First-principles data

Calculations on a Cl dopant on an O site in Sr3O(CO4) (space group I4/mcm) (at fractional coordinates (0.12, 0.62, 0.33), position 16l) with r2SCAN with HSE06 band edges yield a free-to-bound emission linewidth at 300 K (hole capture in charge state 0) of 1.07 eV.

With r2SCAN with HSE06 band edges, we obtain for a Na dopant on a Mg site in MgO (space group Fm-3m) (remark: further charges may be stable) a luminescence band width at 300 K for capture of an electron by the defect with charge 0 of 0.70 eV.